TiSiC$_{2}$ [#115] (-2% biaxial strain parallel to (110)) was studied in PBEsol on HSE06 bands with spin–orbit coupling, where its spherically averaged electron mobility μ$_{n}$ (300 K) equals 28.87 cm2/V·s, its directionally averaged electron mobility in the plane of the applied strain at T = 300 K equals 19.78 cm2/V·s, its electron mobility μ$_{e}$ normal to the strain plane at 300 K equals 47.04 cm2/V·s, its direction-averaged hole drift mobility at 300 K equals 388.8 cm2/V·s, its mean in-plane hole mobility at 300 K (plane of strain) equals 347.0 cm2/V·s and its mobility of holes along the normal to the strained plane at T = 300 K equals 472.3 cm2/V·s.
Within r2SCAN+U, cobalt oxide (CoO) [#194] is found to have a spontaneous magnetization of 0.00 T.
Within DFT (LDA), Li8Te3O [Pm-3m] is found to have a harmonic mean of the directional hole effective masses of 0.608 mₑ.
BN [#187] was studied in PBEsol on HSE06 bands with spin–orbit coupling, where its spherically averaged electron mobility μ$_{n}$ (300 K) equals 35.15 cm2/V·s, its electron mobility perpendicular to the c axis at 300 K equals 50.63 cm2/V·s, its 300 K electron mobility along the crystallographic c-axis equals 4.177 cm2/V·s, its direction-averaged hole drift mobility at 300 K equals 92.00 cm2/V·s, its hole mobility perpendicular to the c axis at 300 K equals 133.7 cm2/V·s and its hole drift mobility μ$_{p}$ (∥ c, T = 300 K) equals 8.631 cm2/V·s. In the lab, BN (cubic, F-43m) shows an electron mobility of 200 cm²/(V s) (300 K), a hole mobility of 500 cm²/(V s) (300 K) and a hole mobility of 500 cm²/(V s) (5e+18 carriers per cm³, Hall mobility, p-type). In the lab, BN (zincblende, F-43m) shows an electron mobility of 200 cm²/(V s) (n-type, highest achieved, donor density 6e16 cm-3).
Ba$_{4}$Se$_{3}$S [#221] was studied in PBE+D3(BJ) (remark: doubtful: it includes the strain energy of another functional's geometry), where its enthalpy of mixing ΔH$_{mix}$ from the Fm$\bar{3}$m end members BaS and BaSe equals 9.543 meV per atom.
T2-MgAl$_{2}$C$_{2}$ (8 GPa) was studied in HSE06@PBE, where its theoretical energy gap equals 2.53 eV.
TlAgF6 [P-1] was studied in DFT-HSE06, where its theoretical lowest direct bandgap equals 2.85 eV.
Within DFT-r2SCAN, HfGeO4 [P321] (at 0.5 GPa) is found to have a conduction-band effective mass of 0.62 mₑ.